DFT results

Calculations on Ca₂Al₃Ge [Pmm2, #25] with r²SCAN yield a real part of the relative permittivity at 633 nm of 11 and an imaginary part of the dielectric constant at a wavelength of 633 nm of 21.

Calculations on Pt₈ZnAl₂ [C2/m, #12] with r²SCAN yield a real part of the relative permittivity at 633 nm of -7.9 and an imaginary part of the dielectric constant at a wavelength of 633 nm of 25.

Calculations on SrPtZn₂ [R3m, #160] with r²SCAN yield a real part of the relative permittivity at 633 nm of -10 and an imaginary part of the dielectric constant at a wavelength of 633 nm of 8.5.

With r²SCAN, we obtain for NiIr₅Ga₄ [P4/mmm, #123] a real part of the relative permittivity at 633 nm of 2.7 and an imaginary part of the dielectric constant at a wavelength of 633 nm of 22.